formula, space group, functional, remark, result
ordered Mg0.75Hg0.25Te, No. 215, r2SCAN, signs depend on the cell's orientation, nonlinear optical coefficient d14 36.2 pm/V
Ag2HgSiS4, No. 121, r2SCAN, signs depend on the cell's orientation, nonlinear optical coefficient d14 -19.9 pm/V
InSbSe, No. 8, r2SCAN, signs depend on the cell's orientation, nonlinear optical coefficient d33 115 pm/V; nonlinear optical coefficient d31 54.6 pm/V; nonlinear optical coefficient d11 50.3 pm/V; nonlinear optical coefficient d13 -22.0 pm/V; nonlinear optical coefficient d32 11.9 pm/V; nonlinear optical coefficient d12 -0.47 pm/V
YWN3, No. 161, r2SCAN, signs depend on the cell's orientation, nonlinear optical coefficient d33 -82.5 pm/V; nonlinear optical coefficient d31 -25.2 pm/V; nonlinear optical coefficient d22 -2.44 pm/V
BaSrTi2N4, No. 99, r2SCAN, signs depend on the cell's orientation, nonlinear optical coefficient d33 25.6 pm/V; nonlinear optical coefficient d31 6.30 pm/V
Sr2ZnSbP, No. 36, r2SCAN, signs depend on the cell's orientation, nonlinear optical coefficient d31 18.4 pm/V; nonlinear optical coefficient d33 -10.0 pm/V; nonlinear optical coefficient d32 -9.08 pm/V
BaGa2SiSe6, No. 1, r2SCAN, signs depend on the cell's orientation, nonlinear optical coefficient d31 -5.91 pm/V; nonlinear optical coefficient d14 -4.83 pm/V; nonlinear optical coefficient d32 4.83 pm/V; nonlinear optical coefficient d13 -4.37 pm/V
Bi2TeS2, No. 160, r2SCAN, signs depend on the cell's orientation, nonlinear optical coefficient d22 299 pm/V; nonlinear optical coefficient d31 145 pm/V; nonlinear optical coefficient d33 71.0 pm/V
Ag2CdGeS4, No. 121, r2SCAN, signs depend on the cell's orientation, nonlinear optical coefficient d14 -14.8 pm/V
LiAlSi2O6·H2O, No. 1, r2SCAN, signs depend on the cell's orientation, nonlinear optical coefficient d12 0.03 pm/V; nonlinear optical coefficient d23 0.02 pm/V; nonlinear optical coefficient d31 0.01 pm/V; nonlinear optical coefficient d14 0.01 pm/V
InGeNbO6, No. 102, r2SCAN, signs depend on the cell's orientation, nonlinear optical coefficient d33 -8.31 pm/V; nonlinear optical coefficient d31 0.68 pm/V
Cu3TaTe2Se2, No. 35, r2SCAN, signs depend on the cell's orientation, nonlinear optical coefficient d31 27.2 pm/V; nonlinear optical coefficient d33 -17.7 pm/V; nonlinear optical coefficient d32 -9.80 pm/V
YScV2O8, I-4m2, r2SCAN, signs depend on the cell's orientation, nonlinear optical coefficient d31 -1.92 pm/V
Li4Ta3NbO12, No. 146, r2SCAN, signs depend on the cell's orientation, nonlinear optical coefficient d33 16.4 pm/V; nonlinear optical coefficient d31 3.45 pm/V; nonlinear optical coefficient d11 -0.22 pm/V; nonlinear optical coefficient d22 0.17 pm/V
MgNbVO6, No. 102, r2SCAN, signs depend on the cell's orientation, nonlinear optical coefficient d33 20.5 pm/V; nonlinear optical coefficient d31 16.9 pm/V
Cs2Ag2ZrTe4, No. 21, r2SCAN, signs depend on the cell's orientation, nonlinear optical coefficient d14 8.33 pm/V
lithium formate monohydrate (CH3LiO3), -, r2SCAN, signs depend on the cell's orientation, nonlinear optical coefficient d33 -0.96 pm/V; nonlinear optical coefficient d31 0.67 pm/V; nonlinear optical coefficient d32 0.30 pm/V
AgSiBO4, No. 82, r2SCAN, signs depend on the cell's orientation, nonlinear optical coefficient d14 -0.61 pm/V; nonlinear optical coefficient d31 -0.27 pm/V